| Compound | Space group | System | Method | Remark | Result |
|---|---|---|---|---|---|
| RuO₂(110)/single-layer Sb₂Te₃ junction | - | - | r²SCAN+rVV10 with HSE06 band edges | the sheet didn't stay whole; this method failed a lab check: a barrier's change between two contacts, against spectra | Ec − EF at the interface 0.282 eV; EF − Ev at the interface 0.452 eV |
| Rb₂GeTeO₆ | R3 | - | G0W0@r²SCAN (with r²SCAN's spin-orbit coupling added) | - | theoretical spin-orbit-corrected G0W0 minimum direct gap 5.78 eV; theoretical G0W0+SOC direct–fundamental gap difference 0.19 eV |
| copper aluminum telluride | Pm | - | r²SCAN+rVV10 | - | elastic modulus c44 4.7 GPa; elastic modulus c55 12.3 GPa; elastic modulus c66 0.8 GPa; elastic modulus c15 4.0 GPa; elastic modulus c25 -0.4 GPa; elastic modulus c35 -0.5 GPa |
| Ni2In2O7 | Fd-3m | temperature: 900, bands: hse06, carriers: electrons, doping: 19 | AMSET without the carriers' screening of phonons (r²SCAN's bands fitted to HSE06's, with spin-orbit coupling) | - | n-type carrier mobility at 900 K computed with AMSET 1 cm²/Vs; electron mobility μe at 900 K along the second-highest-mobility axis (AMSET) 1 cm²/Vs; Fröhlich scattering fraction for electrons in the impurity-free crystal at 900 K 91 %; inverse electron lifetime due to polar phonons in the impurity-free crystal at 900 K 300.5 per ps; AMSET carrier mobility at an n-type doping level of 10¹⁹ cm⁻³ and T = 900 K 1 cm²/Vs; n-type electrical conductivity from AMSET at a carrier density of 10¹⁹ cm⁻³ and T = 900 K 2 S/cm |
| FePt₂Ni | P4/mmm | +0.5% biaxial strain in the (001) plane | HSE03 | - | lowest Γ-point phonon frequency excluding acoustic modes (imaginary reported as negative) 105.7 cm-1 |
| TaAlB | Cmcm | on the lattice of MoAlB | r²SCAN+SOC | - | DOS near EF (about ±0.2 eV) 0.313 states/eV per atom |
| Pb₃SnS₄ | Pmma | - | HSE | doubtful: it includes the strain energy of another functional's geometry | E − E(Pmn21 ordering) 2.323 meV per atom |
| amorphous Ge22Sb14Sn5Se59 | - | - | r²SCAN+rVV10 | a learned potential made the glass | density ρ 4.792 g/cc; modulus of elasticity 19.551 GPa; mean coordination number ⟨r⟩ 2.663; average bond length d_avg 2.519 Å; energy of formation ΔEf -0.204 eV atom⁻¹ |
| Sn₄O₂F₂IBr | Cmm2 | - | LDA (VWN) | - | theoretical VBM–CBM gap 1.5 eV |
| MnPd₆Zn₅ | Cmmm | - | r²SCAN | - | net magnetization 0.0 μ_B/atom |
| ordered Y₃SbTe₁.₅S₀.₅ | C2/m | - | r²SCAN+rVV10 | - | wavelength of the reflectance dip 630 nm; dip reflectivity R_dip 25 % |
| C8H12ClN3O | P-1 | - | r²SCAN+rVV10 | - | elastic modulus c44 7.2 GPa; elastic modulus c55 13.4 GPa; elastic modulus c66 5.4 GPa; elastic modulus c14 2.8 GPa; elastic modulus c15 -6.0 GPa; elastic modulus c16 -2.8 GPa |
| TiNiRuPt | Pmmm | - | r²SCAN | - | EFG tensor eigenvalue Vzz for Ti -1.12 ×10²¹ V/m²; EFG asymmetry parameter η at the Ti site 0.60; magnitude of e²qQ/h at the Ti site 6.71 MHz; highest nuclear quadrupole resonance frequency of titanium 1.38 MHz; EFG tensor eigenvalue Vzz for Ni -0.98 ×10²¹ V/m² |
| kieserite (MgSO₄·H₂O) | - | V_O, site 4e at 0 0.88 0.25, in the growth that favours it most | r²SCAN with HSE06 band edges | further charges may be stable | formation energy at the VBM for charge state +2 -2.52 eV; formation energy at the VBM for charge state 0 2.13 eV |
| SrBaO4 | C2/m | - | r²SCAN | - | average of the 8 shortest interatomic distances from the Ba site 2.745 Å |
| MgV₄O₉ | P4/n | - | HSE | - | theoretical minimum direct band gap 3.90 eV |
| Hf₃Co₂Pd₁₃Sn₂ | C2/m | (110) facet | GGA-PBEsol | - | surface energy σ 1.9 J/m2 |
| SrCa₂Ag | Cmcm | (001) facet, top layer Ca, then SrAg | r²SCAN | - | outward displacement of the outermost Ca atoms relative to the slab centre -0.08 Å |
| CrMnFe | P3m1 | - | r²SCAN | - | interband imaginary permittivity ε″ at 0.5 eV 65; interband imaginary permittivity ε″ at 0.75 eV 51; interband imaginary permittivity ε″ at 1 eV 32; interband imaginary permittivity ε″ at 1.25 eV 29; interband imaginary permittivity ε″ at 1.5 eV 27; interband imaginary permittivity ε″ at 2 eV 28 |
| Zr₃Zn₂Ga₄ | C2/m | - | r²SCAN | - | elastic modulus c11 238 GPa; elastic modulus c12 75.5 GPa; elastic modulus c13 41.9 GPa; elastic modulus c22 233 GPa; elastic modulus c23 76.9 GPa; elastic modulus c33 239 GPa |
| CaAgI₂Br | C2 | - | DD-RSH-CAM | - | theoretical VBM–CBM gap 4.3 eV |
| Ni₂Si deposited on Si(100), with Ge segregated at the interface | - | - | r²SCAN | - | interfacial energy 1.12 J/m2 |
| NbV₃(PO₄)₆ | P1 | - | r²SCAN+U | - | effective valence band density of states (300 K) 6.1e+20 per cm³; splitting between the top valence band and the next same-spin band 0.09 eV; absolute energy difference between the majority- and minority-spin VBMs 1.08 eV |
| Zn₂Ni₁₁O₁₃ | Immm | (011) facet, top layer a half-occupied layer of O, then Zn, O, Ni, O, Ni, O, Ni, O and Ni, from the bulk band edges | r²SCAN+U | - | surface ionization potential 5.5 eV |